We ran DFT (r2SCAN) on Co$_{2}$ZrAl (Fm$\bar{3}$m, no. 225) and found that its ω$_{max}$ is 355 cm-1, its mean phonon frequency is 218 cm-1, its first-moment Debye temperature is 418 K, its largest gap in the vibrational density of states (VDOS) is 30 cm-1, its zero-point energy (ZPE) is 40.5 meV/atom and its specific isochoric heat capacity c$_{v}$ at T = 298 K is 0.383 J g⁻¹ K⁻¹.
We ran DFT (PBEsol) on Ag3Cu (Pmm2) and found that its DOS near E$_{F}$ (about ±0.2 eV) is 0.304 states/eV per atom, its average band velocity magnitude at E$_{F}$ is 11.24 10⁵ m/s, its G$_{VRH}$ is 34.49 GPa, its VRH-averaged elastic modulus E is 94.83 GPa, its direction-averaged Drude plasma frequency is 8.667 eV and its orientationally averaged ρλ figure of merit is 8.125 10⁻¹⁶ Ω m².
We ran r2SCAN+U on CsMoP$_{2}$O$_{7}$ (P2$_{1}$/c, no. 14) and found that its largest local spin moment inside an integration sphere is 1.76 μB and its ΔE (lowest non-altermagnetic order minus lowest altermagnetic order) is -0.6 meV per magnetic atom.
We ran DFT (r2SCAN) on YMg$_{2}$ Laves phase and found that its plasma energy ħω_p along a is 3.4 eV and its plasma frequency ω$_{p}$ along c is 3.1 eV.
When cobalt antimony sulfide (CoSbS) (P2$_{1}$3, no. 198) (temperature: 600 K) is calculated with DFT (r2SCAN), the frequency at 50% cumulative lattice thermal conductivity is 77 cm-1 and the frequency at 90% cumulative lattice thermal conductivity is 118 cm-1.
When Na$_{4}$V$_{2}$(PO$_{4}$)$_{3}$ (Cc, no. 9) is calculated with r2SCAN+U, the electronic DOS at the Fermi energy is 0.27 per eV per atom.
We ran TM on TaIrCo$_{6}$ (P4/mmm, no. 123) (remark: doubtful) and found that its volume per atom is 12 Å³/atom.
When Rb3Mg2Br2Cl5 (I4/mmm) is calculated with r2SCAN+rVV10, the energy above hull (E$_{hull}$) is 0.0 meV/atom, the cohesive energy E$_{c}$ is 3.51 eV per atom and the crystallographic density D$_{x}$ is 3.21 g/cc.
We ran r2SCAN+rVV10 on TiO$_{2}$(100) (P4$_{2}$/mnm) deposited on Ca$_{4}$Al$_{6}$O$_{13}$(100) (I$\bar{4}$3m) and found that its W$_{sep}$ is 1.06 J/m2, its minimum atom–atom distance between film and substrate is 1.73 angstrom and its interface dipole potential is 1.28 eV.
When RhSn$_{2}$ (Cmce, no. 64) (temperature: 300 K) is calculated with DFT (r2SCAN) (remark: metallic, and in good metals electrons carry most of the heat; the lattice part leaves out scattering by electrons, so may be too high), the κ$_{ph}$ is 3.8 W/m-K, the lattice contribution to thermal conductivity in the isotopically pure limit is 3.8 W/m-K, the lattice thermal conductivity including grain-boundary scattering (100 nm grains) is 2.6 W/m-K, the lattice contribution to the thermal diffusivity is 1.9 mm²/s, the heat capacity at constant volume (C$_{v}$) is 1.95 MJ/(m³ K) and the C$_{v}$-weighted anharmonic phonon linewidth as % of frequency is 1.7.
We ran DFT (r2SCAN) on VRh$_{6}$Ir$_{2}$ (C2/m, no. 12) and found that its Im ε$_{inter}$ at ħω = 3 eV is 21 and its Im ε$_{inter}$ at ħω = 5 eV is 6.1.
When Rb$_{2}$HfSi$_{3}$O$_{9}$ (P6$_{3}$/m, no. 176) is calculated with DFT (r2SCAN), the in-plane (ab) hole effective mass is 7.9 m_0 and the c-axis hole mass m$_{h}$,c is 3.8 m_0.
We ran DFT (r2SCAN) on MnPt$_{2}$Cu$_{5}$ (Pbam, no. 55) and found that its crystallographic density D$_{x}$ is 12.31 g/cc, its decomposition energy ΔE$_{d}$ (compound minus competing phases) is 22 meV/atom, its cohesive energy E$_{c}$ is 4.51 eV per atom and its DOS at E$_{F}$ is 0.27 per eV per atom.
When Mg$_{2}$Ag$_{4}$Sn (Immm, no. 71) is calculated with DFT (r2SCAN), the electronic DOS at the Fermi energy is 0.31 per eV per atom.
We ran HSE06 + spin-orbit coupling on the junction between InAs$_{0.8125}$P$_{0.1875}$ and AlAs$_{0.0625}$Sb$_{0.9375}$, strained to GaSb (001) and found that its conduction-band offset (AlAs$_{0.0625}$Sb$_{0.9375}$ minus InAs$_{0.8125}$P$_{0.1875}$) is 1.313 eV, its valence-band offset (InAs$_{0.8125}$P$_{0.1875}$ minus AlAs$_{0.0625}$Sb$_{0.9375}$) is -0.205 eV, its calculated bandgap of InAs$_{0.8125}$P$_{0.1875}$ is 0.393 eV and its calculated bandgap of AlAs$_{0.0625}$Sb$_{0.9375}$ is 1.502 eV.
We ran DFT (r2SCAN) on EuAuIn$_{2}$ (Cmcm, no. 63) and found that its modulus of the indium nuclear quadrupole coupling e²Qq/h is 107 MHz and its max. NQR freq. (In) is 17.3 MHz.